DFT results

| Crystal | Symmetry | Functional | Result |
|---|---|---|---|
| tetragonal Ag-Al compound AgAl₈ | I4/mmm, No. 139 | r2SCAN | V_zz at the Ag nucleus 0.74 ×10²¹ V/m²; EFG asymmetry (Ag) 0.00 |
| rhombohedral Tl₂MgC₂O₆ | R-3, No. 148 | r2SCAN+rVV10 | V_zz at the Tl nucleus -9.02 ×10²¹ V/m²; EFG asymmetry (Tl) 0.00; V_zz at the Mg nucleus 0.175 ×10²¹ V/m²; EFG asymmetry (Mg) 0.00; Mg quadrupolar coupling constant C_Q (absolute value) 0.842 MHz; highest nuclear quadrupole resonance frequency of magnesium 0.253 MHz |
| monoclinic Ag₂MnFe₂P₃O₁₂ | C2/c, No. 15 | r2SCAN+U | V_zz at the Mn nucleus 2.86 ×10²¹ V/m²; EFG asymmetry (Mn) 0.88; Mn quadrupolar coupling constant C_Q (absolute value) 22.9 MHz; highest nuclear quadrupole resonance frequency of manganese 6.16 MHz; V_zz at the Fe nucleus 6.52 ×10²¹ V/m²; EFG asymmetry (Fe) 0.28 |
| C10H14CoN2O10P2 | P21/c | r2SCAN+rVV10 | V_zz at the N nucleus 4.65 ×10²¹ V/m²; EFG asymmetry (N) 0.33; N quadrupolar coupling constant C_Q (absolute value) 2.30 MHz; highest nuclear quadrupole resonance frequency of nitrogen 1.92 MHz; V_zz at the Co nucleus 10.6 ×10²¹ V/m²; EFG asymmetry (Co) 0.19 |